Q: What does r2SCAN give for LaAl3Ge2 (P63/mmc)?
A: The absorption cross section per particle volume (C_abs/V) for a small sphere immersed in water, 400 to 700 nm is 9.7 μm²/μm³ and the absorption cross section per particle volume (C_abs/V) for a small sphere immersed in water, 700 to 1350 nm is 3.1 μm²/μm³.

Task: estimate the r2SCAN result for La2Ni3AgSn4 (P-4m2).
Answer: absorption cross section per particle volume (C_abs/V) for a small sphere immersed in water, 400 to 700 nm 18 μm²/μm³ and absorption cross section per particle volume (C_abs/V) for a small sphere immersed in water, 700 to 1350 nm 8.2 μm²/μm³

Q: What does r2SCAN+rVV10 give for La6GeAs3P2 (C2/m)?
A: The absorption cross section per particle volume (C_abs/V) for a small sphere immersed in water, 400 to 700 nm is 13 μm²/μm³ and the absorption cross section per particle volume (C_abs/V) for a small sphere immersed in water, 700 to 1350 nm is 8.2 μm²/μm³.

Task: estimate the r2SCAN result for YPd2Bi (Pmmn).
Answer: absorption cross section per particle volume (C_abs/V) for a small sphere immersed in water, 400 to 700 nm 17 μm²/μm³ and absorption cross section per particle volume (C_abs/V) for a small sphere immersed in water, 700 to 1350 nm 4.2 μm²/μm³

Task: estimate the r2SCAN+rVV10 result for SrLaRh (R-3m).
Answer: absorption cross section per particle volume (C_abs/V) for a small sphere immersed in water, 400 to 700 nm 20 μm²/μm³ and absorption cross section per particle volume (C_abs/V) for a small sphere immersed in water, 700 to 1350 nm 7.7 μm²/μm³

Q: What does r2SCAN give for AuZr6N4 (Cmcm)?
A: The absorption cross section per particle volume (C_abs/V) for a small sphere immersed in water, 400 to 700 nm is 21 μm²/μm³ and the absorption cross section per particle volume (C_abs/V) for a small sphere immersed in water, 700 to 1350 nm is 5.2 μm²/μm³.

Task: estimate the r2SCAN result for La2Pd4Sn3Bi (P-4m2).
Answer: absorption cross section per particle volume (C_abs/V) for a small sphere immersed in water, 400 to 700 nm 23 μm²/μm³ and absorption cross section per particle volume (C_abs/V) for a small sphere immersed in water, 700 to 1350 nm 7.2 μm²/μm³

Task: estimate the r2SCAN result for RuIr3Ga4 (I4/mmm).
Answer: absorption cross section per particle volume (C_abs/V) for a small sphere immersed in water, 400 to 700 nm 15 μm²/μm³ and absorption cross section per particle volume (C_abs/V) for a small sphere immersed in water, 700 to 1350 nm 8.0 μm²/μm³

Q: What does r2SCAN give for W2Rh9Ga (P4/mmm)?
A: The absorption cross section per particle volume (C_abs/V) for a small sphere immersed in water, 400 to 700 nm is 6.1 μm²/μm³ and the absorption cross section per particle volume (C_abs/V) for a small sphere immersed in water, 700 to 1350 nm is 2.4 μm²/μm³.

Task: estimate the r2SCAN result for Rh3PdSn2 (Pmc21).
Answer: absorption cross section per particle volume (C_abs/V) for a small sphere immersed in water, 400 to 700 nm 18 μm²/μm³ and absorption cross section per particle volume (C_abs/V) for a small sphere immersed in water, 700 to 1350 nm 4.2 μm²/μm³

Task: estimate the r2SCAN result for La2Cu5Al12 (R-3m).
Answer: absorption cross section per particle volume (C_abs/V) for a small sphere immersed in water, 400 to 700 nm 11 μm²/μm³ and absorption cross section per particle volume (C_abs/V) for a small sphere immersed in water, 700 to 1350 nm 3.0 μm²/μm³

Q: What does r2SCAN give for Sr5In5Sn (P-6m2)?
A: The absorption cross section per particle volume (C_abs/V) for a small sphere immersed in water, 400 to 700 nm is 19 μm²/μm³ and the absorption cross section per particle volume (C_abs/V) for a small sphere immersed in water, 700 to 1350 nm is 4.2 μm²/μm³.